Formula, Space group, Theory, Result
Os4Pd5, I4/mmm, DFT (PBEsol), unit cell volume 257.1 Å³; number of formula units Z 2; volume per atom 14.28 Å³
V3Mn, Cmmm, PET-OMat-S (machine-learned potential), unit cell volume (8 atoms) 101.3 Å³; volume per atom 12.66 Å³
Hg2Mg3S4Se, R3m, SevenNet-0 (machine-learned potential), unit cell volume (hexagonal axes) 758.8 Å³; number of formula units Z 3
SiO2, C2/c, DFT (PBE), unit cell volume 496.4 Å³; number of formula units Z 12
hexagonal Cl1 H1 S1 Sr1, P6₃mc, PET-OMat-S (machine-learned potential), unit cell volume (8 atoms) 230.6 Å³
trigonal Cl6 Mg2 Pb1, P-31m, TM, unit cell volume 222.0 Å³; number of atoms in the cell 9
tetragonal Ag3 Sc1 Sr2, P4/mmm, mBEEF, unit cell volume 157.7 Å³; number of atoms in the cell 6
tetragonal Fe2 Ta1 Zr1, P4/mmm, PET-OMat-S (machine-learned potential), unit cell volume 60.60 Å³; number of atoms in the cell 4